{"compound": "Ca₂ScRuO₆", "space_group": "#12", "method": "AM05", "calculated Eg [eV]": 0.00}
{"compound": "ZnZr/a-Al₂O₃ interface", "method": "r2SCAN", "remark": "a learned potential made the glass; this method failed a lab check: effective work function on HfO₂", "metal gate effective work function [eV]": 3.767}
{"compound": "KCaTmBr₆", "space_group": "#163", "method": "r²SCAN+rVV10", "minimum thulium–bromine bond distance d_min [Å]": 2.75, "minimum calcium–bromine bond distance d_min [Å]": 2.88, "minimum potassium–bromine bond distance d_min [Å]": 3.23}
{"compound": "HfNi₄P₂", "space_group": "#136", "method": "r2SCAN", "pressure shift rate of the highest-frequency vibrational mode [cm-1/GPa]": 2.9, "Gruneisen parameter of the highest phonon mode": 1.59, "γ_min for phonon modes with ω ≥ 50 cm-1": 1.59, "B [GPa]": 215}
{"compound": "ZrFeP", "space_group": "#62", "method": "r2SCAN", "mean linear CTE at 300 K [ppm/°C]": 8.5, "mean αL (300–1000 K) [ppm/°C]": 9.1, "αL (full QHA, 300 K) [ppm/°C]": 8.8, "thermodynamic Gruneisen parameter (300 K)": 1.51, "rate of pressure rise with temperature at constant volume at 300 K [MPa/K]": 3.9, "zero-point lattice expansion ΔV/V [% of volume]": 0.48}
{"compound": "PdPtBi", "space_group": "#12", "method": "r2SCAN", "elastic constant C44 [GPa]": 25.8, "elastic constant C55 [GPa]": 34.6, "elastic constant C66 [GPa]": 40.5, "elastic constant C15 [GPa]": -15.0, "elastic constant C25 [GPa]": -0.9, "elastic constant C35 [GPa]": -2.4}
{"compound": "Er₂AlSi₂", "space_group": "#71", "method": "r2SCAN", "average interband contribution to Im(ε) in the 800–2500 nm range": 18}
{"compound": "ScPdSn", "space_group": "#189", "method": "r2SCAN", "D(EF) with spin-orbit interaction [per eV per atom]": 0.59}
{"compound": "Ca₄Ta₂O₉", "space_group": "#14", "system": "electron self-trapping", "method": "r2SCAN", "polaron binding energy [eV]": 0.35, "level depth from the CBM (E_CBM − E) [eV]": 1.15, "lattice deformation energy [eV]": 0.80, "hopping activation energy Ea [eV]": 0.05}
{"compound": "Cu₂InAlTe₄", "space_group": "#121", "method": "r²SCAN+rVV10", "crystal density [g/cm3]": 5.69, "signed distance to the hull of all other phases (positive above) [meV/atom]": 3, "cohesive energy per atom [eV/atom]": 3.43}
{"compound": "ScNb3S6", "space_group": "P6322", "system": "(0001) surface", "method": "r2SCAN", "surface energy σ [J/m²]": 1.03}
{"compound": "Tl₂NiI₆", "space_group": "#12", "method": "r²SCAN+U+rVV10", "volume per atom [Å3/atom]": 34.7}